{"formula": "BeZn2", "sg": "P4/mmm, tetragonal", "xc": "DFT-r2SCAN", "unit-cell volume (Z = 1) [Å³]": 40.80}
{"formula": "Au4InPd7", "sg": "P-43m", "xc": "OFR2", "cell volume [Å³]": 227.8, "number of atoms in the cell": 12}
{"formula": "beta-Si3N4", "sg": "P63/m", "xc": "DFT-r2SCAN", "volume of the unit cell [Å³]": 145.6, "number of atoms in the cell": 14}
{"formula": "In5SnSb3Te", "sg": "P1, triclinic", "xc": "DFT-r2SCAN", "cell volume V (Z = 1) [Å³]": 357.8}
{"formula": "Cs2MgSi", "sg": "Cmcm, orthorhombic", "xc": "DFT-PBEsol", "volume of the unit cell [Å³]": 642.9, "number of atoms in the cell": 16}
{"formula": "LiFeAlH6", "sg": "P312, trigonal", "xc": "DFT-r2SCAN", "conventional cell volume [Å³]": 86.22, "number of formula units Z": 1}
{"formula": "Mg3SiO", "sg": "Imma", "xc": "MACE-MPA-0 (machine-learned potential)", "remark": "doubtful", "conventional cell volume (20 atoms) [Å³]": 308.8}
{"formula": "SrCaCu2O4", "sg": "Amm2, orthorhombic", "xc": "rev-vdW-DF2", "cell volume [Å³]": 215.7, "number of formula units Z": 2}
{"formula": "PbHgS2", "sg": "R-3m", "xc": "DFT-r2SCAN", "conventional cell volume (hexagonal axes, 12 atoms) [Å³]": 284.6}
{"formula": "PrNiGe", "sg": "Pnma, orthorhombic", "xc": "DFT-r2SCAN", "volume of the conventional unit cell (12 atoms) [Å³]": 232.7}
{"formula": "Cu2SnS3", "sg": "Cmc21, orthorhombic", "xc": "DFT-r2SCAN", "cell volume (24 atoms) [Å³]": 480.0}
{"formula": "spinel Mg2GeO4", "xc": "PET-OMAD-S (machine-learned potential)", "conventional cell volume (56 atoms) [Å³]": 565.7}